Computed values

Task: estimate the r2SCAN+rVV10 with HSE06 band edges result for YCuS2 (100)/BaSrTi2O6 (110) [perovskite (100)].
Answer: valence band offset E_v(YCuS2) − E_v(BaSrTi2O6) 2.58 eV and conduction band offset E_c(YCuS2) − E_c(BaSrTi2O6) 1.93 eV

Task: estimate the hybrid DFT (HSE06) result for orthorhombic LiO3 [Imm2].
Answer: calculated electronic band gap 3.18 eV

Task: estimate the r2SCAN+rVV10 result for orthorhombic BiCu [Pmma].
Answer: electronic DOS at the Fermi energy 0.29 per eV per atom

Task: estimate the DFT (r2SCAN) result for orthorhombic Cr3VSiB4 [Imm2].
Answer: signed distance to the hull of all other phases (positive above) 34 meV per atom and DOS(E_F) 0.34 per eV per atom

Q: What does hybrid DFT (HSE06) give for monoclinic NpYK2Se4 [P2/m]?
A: The calculated smallest direct band-gap energy E_g,dir is 1.58 eV.

Q: What does DFT (r2SCAN) give for TmCuAs2 [P4/nmm]?
A: The mass per unit volume is 8.78 g/cm^3.

Q: What does r2SCAN+rVV10 give for orthorhombic Ba3As2O [Pbam]?
A: The specific heat c_v at 298 K is 0.248 J g⁻¹ K⁻¹.

Task: estimate the r2SCAN with spin–orbit coupling result for electrons in Mo2TeSe2S [P3m1] (remark: The undoped crystal's own electrons and holes change the coefficient by 10 μV/K or more up to 10²⁰ per cm³ at 300 K, up to 10²⁰ at 600 K and up to 10²⁰ at 900 K, and the second set's often at heavier doping and lower temperature too. Those values, of which some even have their sign reversed, hang on the overlap, and on giving electrons and holes the same relaxation time. r2SCAN can close a real gap. HSE06 gives these bands no gap).
Answer: Seebeck coefficient at 300 K and a carrier concentration of 1e+18 cm⁻³ 24 μV K⁻¹ and Seebeck coefficient at 300 K and a carrier concentration of 1e+20 cm⁻³ -30 μV K⁻¹

Q: What does HSE06 with spin–orbit coupling give for p-type carriers in rhombohedral RhBi2AgO6 [R3]?
A: The maximum S²σ/τ at 300 K is 22 ×10¹⁰ W/(m K² s), the maximum S²σ/τ at 600 K is 38 ×10¹⁰ W/(m K² s) and the maximum S²σ/τ at 900 K is 42 ×10¹⁰ W/(m K² s).

Task: estimate the r2SCAN+U+rVV10 result for monoclinic C4H6Mn2O6 [P21/c].
Answer: stiffness coefficient c11 67.3 GPa, stiffness coefficient c12 41.7 GPa, stiffness coefficient c13 19.7 GPa, stiffness coefficient c22 80.8 GPa, stiffness coefficient c23 27.6 GPa and stiffness coefficient c33 59.8 GPa

Task: estimate the TM result for tetragonal CoTa4P [I422].
Answer: electronic density of states near the Fermi level (within about 0.2 eV) 0.494 states/eV per atom

Task: estimate the r2SCAN+rVV10 with HSE06 band edges result for ZrGeTe4 (010)/Ge (110).
Answer: valence band offset E_v(ZrGeTe4) − E_v(Ge) -0.473 eV and conduction band offset E_c(ZrGeTe4) − E_c(Ge) -0.506 eV

Q: What does r2SCAN+rVV10 give for Mn2AlCr3Se8 [R-3m]?
A: The bulk modulus B_0 is 77 GPa.

Q: What does r2SCAN+rVV10 give for rhombohedral Bi16Te3 [R-3m]?
A: The volume is 35.3 Å3/atom.

Task: estimate the r2SCAN+rVV10 result for (C4H8N10)Cl2·2H2O [P-1].
Answer: d_NN(H–O) 0.98 Å, d_NN(H–N) 1.02 Å, d_NN(C–H) 1.08 Å, smallest nitrogen–nitrogen separation d_min 1.25 Å, d_NN(C–N) 1.29 Å and d_NN(H–Cl) 2.15 Å

Q: What does CHGNet 0.3.0 (machine-learned potential) give for stannite SnMnCu2Se4 (+1% biaxial strain in the (001) plane)?
A: The lowest q = 0 optical phonon frequency ν_opt (minus sign if imaginary) is 26.74 cm^-1.

Task: estimate the r2SCAN+U result for triclinic Mn3Fe2VP6O24 [P1].
Answer: VBM offset between the two spin channels 0.28 eV and opposite-spin CBM relative to the overall CBM 1.29 eV

Task: estimate the r2SCAN+U result for orthorhombic NbCoSr4O8 [Cmmm] (at 300 K).
Answer: frequency below which phonons contribute 50% of κ_L 69 cm^-1 and frequency below which phonons contribute 90% of κ_L 256 cm^-1

Task: estimate the DFT (LDA) result for Ag substituting for V in tetragonal scheelite BiVO4 [I41/a] (1 in 4) (remark: doubtful: it includes the strain energy of another functional's geometry).
Answer: ΔE_sub 11.58 eV

Task: estimate the DFT (r2SCAN) result for tetragonal In2SbBi [P-4m2].
Answer: volume 36.9 Å3/atom

Q: What does DFT (r2SCAN) give for an interstitial Al atom (Al_i) in monoclinic ordered Hf0.5Zr2.5N2 [C2/m]?
A: The Al binding energy (one added atom) is -2.87 eV, the insertion voltage for a single Al atom is -0.96 V, the ΔV on adding one Al atom is 18.7 Å3 and the Al-induced change in net cell magnetic moment (one atom added) is 0.00 μB.

Q: What does DFT (r2SCAN) give for the (30-1) facet of monoclinic Ir2Rh5Ta4Hf2Sb7 [C2]?
A: The specific surface energy is 1.72 J m⁻².

Task: estimate the PET-OMat-S (machine-learned potential) result for orthorhombic InAg2 [Immm].
Answer: E_f -0.04 eV atom⁻¹

Task: estimate the r2SCAN+rVV10 result for Pt (111) bonded to Si-terminated La2SiO5 (010) (remark: this method failed a lab check: a work of adhesion's change between two substrates).
Answer: ideal work of separation 1.03 J m⁻², W_ad (capped at 2γ_metal) 1.03 J m⁻² and equilibrium wetting angle θ_eq 121 °